AlSb0.375As0.625/Al0.75In0.25As heterostructure on AlSb0.375As0.625(001) by HSE06 with spin–orbit coupling => conduction-band offset (Al0.75In0.25As minus AlSb0.375As0.625) -0.0305 eV, valence-band offset (AlSb0.375As0.625 minus Al0.75In0.25As) 0.276 eV, calculated band gap of AlSb0.375As0.625 1.56 eV, calculated band gap of Al0.75In0.25As 1.80 eV
Sr0.5Pb0.5Zr0.5Sn0.5O3/SrZrO3 heterostructure on PrScO3(001) by a dielectric-dependent hybrid with spin–orbit coupling (remark: this method failed a lab check: barrier for electrons) => conduction-band offset (SrZrO3 minus Sr0.5Pb0.5Zr0.5Sn0.5O3) 0.395 eV
Ge0.84375Si0.15625/Ge0.65625Si0.34375 heterostructure on Si(001) by HSE06 with spin–orbit coupling => conduction-band offset (Ge0.65625Si0.34375 minus Ge0.84375Si0.15625) -0.078 eV, valence-band offset (Ge0.84375Si0.15625 minus Ge0.65625Si0.34375) 0.194 eV, calculated band gap of Ge0.84375Si0.15625 0.552 eV, calculated band gap of Ge0.65625Si0.34375 0.668 eV
Al0.8125In0.1875As/AlP heterostructure on GaAs(001) by HSE06 with spin–orbit coupling => conduction-band offset (AlP minus Al0.8125In0.1875As) -0.492 eV, valence-band offset (Al0.8125In0.1875As minus AlP) 0.530 eV, calculated band gap of Al0.8125In0.1875As 1.848 eV, calculated band gap of AlP 1.886 eV